Simulation summary

At the r2SCAN meta-GGA level, hexagonal LaScNiP2 in P6_3mc shows a reflectivity for light of wavelength 450 nm of 38 %, a reflectivity for light of wavelength 550 nm of 42 %, a reflectivity for light of wavelength 633 nm of 43 % and a reflectivity for light of wavelength 650 nm of 44 %.
According to r2SCAN meta-GGA, monoclinic CaPt2SnSb in P2_1/m has a reflectivity for light of wavelength 450 nm of 38 %, a reflectivity for light of wavelength 550 nm of 56 %, a reflectivity for light of wavelength 633 nm of 59 % and a reflectivity for light of wavelength 650 nm of 60 %.
According to r2SCAN meta-GGA, W2GaSi3 in P4mm has a reflectivity for light of wavelength 450 nm of 47 %, a reflectivity for light of wavelength 550 nm of 45 %, a reflectivity for light of wavelength 633 nm of 40 % and a reflectivity for light of wavelength 650 nm of 39 %.
According to r2SCAN meta-GGA, Ba2Pt in Fm-3m has a reflectivity for light of wavelength 450 nm of 19 %, a reflectivity for light of wavelength 550 nm of 28 %, a reflectivity for light of wavelength 633 nm of 60 % and a reflectivity for light of wavelength 650 nm of 61 %.
According to r2SCAN meta-GGA, tetragonal Mg2Pd9Sn in P4/mmm has a reflectivity for light of wavelength 450 nm of 62 %, a reflectivity for light of wavelength 550 nm of 61 %, a reflectivity for light of wavelength 633 nm of 63 % and a reflectivity for light of wavelength 650 nm of 63 %.
According to r2SCAN meta-GGA, tetragonal La2RhAl7 in P-4m2 has a reflectivity for light of wavelength 450 nm of 52 %, a reflectivity for light of wavelength 550 nm of 62 %, a reflectivity for light of wavelength 633 nm of 63 % and a reflectivity for light of wavelength 650 nm of 63 %.
At the r2SCAN meta-GGA level, PtZnSi in Pnma shows a reflectivity for light of wavelength 450 nm of 51 %, a reflectivity for light of wavelength 550 nm of 55 %, a reflectivity for light of wavelength 633 nm of 56 % and a reflectivity for light of wavelength 650 nm of 56 %.
At the r2SCAN+rVV10 level, tetragonal BaGaBi2 in P4/mmm shows a reflectivity for light of wavelength 450 nm of 69 %, a reflectivity for light of wavelength 550 nm of 71 %, a reflectivity for light of wavelength 633 nm of 72 % and a reflectivity for light of wavelength 650 nm of 72 %.
According to r2SCAN meta-GGA, orthorhombic ZrAu2Zn in Pmmn has a reflectivity for light of wavelength 450 nm of 44 %, a reflectivity for light of wavelength 550 nm of 48 %, a reflectivity for light of wavelength 633 nm of 53 % and a reflectivity for light of wavelength 650 nm of 54 %.
At the r2SCAN meta-GGA level, tetragonal Ca5MgAg4 in P4/mmm shows a reflectivity for light of wavelength 450 nm of 58 %, a reflectivity for light of wavelength 550 nm of 59 %, a reflectivity for light of wavelength 633 nm of 68 % and a reflectivity for light of wavelength 650 nm of 68 %.
According to r2SCAN meta-GGA, hexagonal Mg10Zn3In3 in P-62m has a reflectivity for light of wavelength 450 nm of 84 %, a reflectivity for light of wavelength 550 nm of 85 %, a reflectivity for light of wavelength 633 nm of 84 % and a reflectivity for light of wavelength 650 nm of 84 %.
According to r2SCAN meta-GGA, orthorhombic Ba2Ag5Al5 in Amm2 has a reflectivity for light of wavelength 450 nm of 57 %, a reflectivity for light of wavelength 550 nm of 56 %, a reflectivity for light of wavelength 633 nm of 59 % and a reflectivity for light of wavelength 650 nm of 59 %.
At the r2SCAN meta-GGA level, rhombohedral Ag8OF6 in R-3 shows a reflectivity for light of wavelength 450 nm of 16 %, a reflectivity for light of wavelength 550 nm of 18 %, a reflectivity for light of wavelength 633 nm of 20 % and a reflectivity for light of wavelength 650 nm of 20 %.
At the r2SCAN meta-GGA level, tetragonal Mg5Rh2Ir in I4/mmm shows a reflectivity for light of wavelength 450 nm of 55 %, a reflectivity for light of wavelength 550 nm of 64 %, a reflectivity for light of wavelength 633 nm of 64 % and a reflectivity for light of wavelength 650 nm of 63 %.
According to r2SCAN meta-GGA, cubic PdAu2Bi in F-43m has a reflectivity for light of wavelength 450 nm of 54 %, a reflectivity for light of wavelength 550 nm of 70 %, a reflectivity for light of wavelength 633 nm of 62 % and a reflectivity for light of wavelength 650 nm of 61 %.
According to r2SCAN meta-GGA, tetragonal Sc2MgGeC in P4/mmm has a reflectivity for light of wavelength 450 nm of 49 %, a reflectivity for light of wavelength 550 nm of 49 %, a reflectivity for light of wavelength 633 nm of 46 % and a reflectivity for light of wavelength 650 nm of 45 %.
At the r2SCAN meta-GGA level, tetragonal CaSc4Zn5 in P4/mmm shows a reflectivity for light of wavelength 450 nm of 46 %, a reflectivity for light of wavelength 550 nm of 48 %, a reflectivity for light of wavelength 633 nm of 49 % and a reflectivity for light of wavelength 650 nm of 49 %.
At the r2SCAN meta-GGA level, Ca2Au4Ga3Sb in P-4m2 shows a reflectivity for light of wavelength 450 nm of 51 %, a reflectivity for light of wavelength 550 nm of 59 %, a reflectivity for light of wavelength 633 nm of 63 % and a reflectivity for light of wavelength 650 nm of 64 %.
At the r2SCAN meta-GGA level, orthorhombic YIrAl in Pnma shows a reflectivity for light of wavelength 450 nm of 55 %, a reflectivity for light of wavelength 550 nm of 47 %, a reflectivity for light of wavelength 633 nm of 53 % and a reflectivity for light of wavelength 650 nm of 54 %.
According to r2SCAN meta-GGA, hexagonal Zr2AsN in P6_3/mmc has a reflectivity for light of wavelength 450 nm of 46 %, a reflectivity for light of wavelength 550 nm of 48 %, a reflectivity for light of wavelength 633 nm of 53 % and a reflectivity for light of wavelength 650 nm of 54 %.
According to r2SCAN+rVV10, monoclinic Sr3Au4As2 in C2/m has a reflectivity for light of wavelength 450 nm of 47 %, a reflectivity for light of wavelength 550 nm of 47 %, a reflectivity for light of wavelength 633 nm of 43 % and a reflectivity for light of wavelength 650 nm of 42 %.
At the r2SCAN meta-GGA level, hexagonal Sr2Mg6Al3 in P-62m shows a reflectivity for light of wavelength 450 nm of 61 %, a reflectivity for light of wavelength 550 nm of 57 %, a reflectivity for light of wavelength 633 nm of 59 % and a reflectivity for light of wavelength 650 nm of 60 %.
At the r2SCAN meta-GGA level, cubic TiTa3N4 in Pm-3m shows a reflectivity for light of wavelength 450 nm of 86 %, a reflectivity for light of wavelength 550 nm of 91 %, a reflectivity for light of wavelength 633 nm of 91 % and a reflectivity for light of wavelength 650 nm of 92 %.